Computed values

compound  symmetry  system  method  remark  result
Ge5Si8C  R3m, No. 160  under biaxial strain of -2% in the (0001) plane  GFN1-xTB (tight binding)  -  average DOS within approximately ±0.4 eV of the Fermi level 0.106 states/eV per atom; ΔE vs. the undeformed cell 10.52 meV per atom; average in-plane normal stress (+ tensile, − compressive) -3.974 GPa
BaAgIn6  P4/mmm, No. 123  Pt-on-Ag substitution, 1 in every 4 substituted  PBEsol  -  average DOS within approximately ±0.4 eV of the Fermi level 0.342 states/eV per atom
Pt4CuAl3  Pmmm, No. 47  -  LDA  -  average DOS within approximately ±0.4 eV of the Fermi level 0.289 states/eV per atom
Hf2CrSi2  P4/mbm, No. 127  neutral Hf-site vacancy, periodic cell with 30 atoms  r2SCAN  -  average DOS within approximately ±0.4 eV of the Fermi level 0.597 states/eV per atom; spin polarisation near the Fermi level -10.26 %; M_tot per cell 12.12 Bohr magnetons; maximum local spin moment 2.760 Bohr magnetons
La2Cu2O5  Pbam, No. 55  under biaxial strain of -0.8% in the (100) plane  PBEsol  -  average DOS within approximately ±0.4 eV of the Fermi level 0.248 states/eV per atom; ΔE vs. the undeformed cell 0.990 meV per atom; average in-plane normal stress (+ tensile, − compressive) -1.565 GPa
pyrochlore Lu2Ru2O7  -  Pb-on-Ru substitution, 1 in every 8 substituted  TM  doubtful  average DOS within approximately ±0.4 eV of the Fermi level 0.268 states/eV per atom; spin polarisation near the Fermi level -26.86 %; M_tot per cell 3.99 Bohr magnetons; maximum local spin moment 1.490 Bohr magnetons
W2Cu5Pt7Au2  I-42m, No. 121  -  WC  -  average DOS within approximately ±0.4 eV of the Fermi level 0.652 states/eV per atom
Sr6Ag3Al2Sn  C2, No. 5  -  r2SCAN  -  average DOS within approximately ±0.4 eV of the Fermi level 0.727 states/eV per atom; maximum zone-centre vibrational frequency of the computational cell 223.4 1/cm; energy of mixing ΔE_mix (reference states: Sr2AgAl and Sr2AgSn, both in space group Amm2) -0.962 meV per atom
Ba4Ag3Cu  Pmm2, No. 25  -  HSE06  -  average DOS within approximately ±0.4 eV of the Fermi level 0.627 states/eV per atom
Mg3Y3RhCuZn  P-62c  +2.25% shear strain between [1-100] and [11-20]  PBEsol  -  average DOS within approximately ±0.4 eV of the Fermi level 0.718 states/eV per atom; ΔE vs. the undeformed cell 0.801 meV per atom; shear stress 0.559 GPa
Mg2Ir5ZnB2  P4/mbm, No. 127  Pt-on-Ir substitution (14-fold site), 1 in every 20 substituted  PBEsol  -  average DOS within approximately ±0.4 eV of the Fermi level 0.359 states/eV per atom
Mn2Au3Al  P4mm  Cd substituting for Au (next to 4 Al, 1 Au and 5 Mn), 1 in 12  PBEsol  -  average DOS within approximately ±0.4 eV of the Fermi level 0.579 states/eV per atom; spin polarisation near the Fermi level -45.04 %; M_tot per cell 31.3 Bohr magnetons; maximum local spin moment 3.920 Bohr magnetons